DFT results

Formula	Space group	Theory	Result
PrRhIn	P-62m	r2SCAN meta-GGA	field gradient Vzz (In) 3.05 ×10²¹ V/m²; field gradient's asymmetry (In) 0.24; quadrupole coupling size (In) 57.0 MHz; highest NQR line (In) 9.45 MHz
CaTi(PO$_{4}$)$_{2}$	#164	r2SCAN meta-GGA	field gradient Vzz (Ca) -2.63 ×10²¹ V/m²; field gradient's asymmetry (Ca) 0.00; quadrupole coupling size (Ca) 2.60 MHz; highest NQR line (Ca) 0.556 MHz; field gradient Vzz (Ti) -0.89 ×10²¹ V/m²; field gradient's asymmetry (Ti) 0.00
Ba$_{2}$AuZn$_{3}$In$_{4}$	#115	r2SCAN meta-GGA	field gradient Vzz (Ba) 2.03 ×10²¹ V/m²; field gradient's asymmetry (Ba) 0.50; quadrupole coupling size (Ba) 11.6 MHz; highest NQR line (Ba) 6.02 MHz
RbLiBi2Se4	Cmcm	r2SCAN+rVV10	field gradient Vzz (Rb) 1.55 ×10²¹ V/m²; field gradient's asymmetry (Rb) 0.96; quadrupole coupling size (Rb) 5.00 MHz; highest NQR line (Rb) 2.86 MHz; field gradient Vzz (Li) -0.083 ×10²¹ V/m²; field gradient's asymmetry (Li) 0.77
K$_{3}$Ce$_{2}$AcSe$_{6}$	#12	r2SCAN+rVV10	field gradient Vzz (Ac) 12.2 ×10²¹ V/m²; field gradient's asymmetry (Ac) 0.03
ScPSe$_{2}$S$_{2}$	#2	r2SCAN+rVV10	field gradient Vzz (Sc) 1.68 ×10²¹ V/m²; field gradient's asymmetry (Sc) 0.65; quadrupole coupling size (Sc) 8.92 MHz; highest NQR line (Sc) 1.83 MHz; field gradient Vzz (P) -1.23 ×10²¹ V/m²; field gradient's asymmetry (P) 0.23
NiCrTe$_{4}$	#12	r2SCAN+rVV10	field gradient Vzz (Ni) 0.84 ×10²¹ V/m²; field gradient's asymmetry (Ni) 0.84; quadrupole coupling size (Ni) 3.30 MHz; highest NQR line (Ni) 1.83 MHz; field gradient Vzz (Cr) 1.25 ×10²¹ V/m²; field gradient's asymmetry (Cr) 0.23
LaY$_{3}$Se$_{4}$	#194	r2SCAN+rVV10	field gradient Vzz (La) -0.72 ×10²¹ V/m²; field gradient's asymmetry (La) 0.00; quadrupole coupling size (La) 3.57 MHz; highest NQR line (La) 0.764 MHz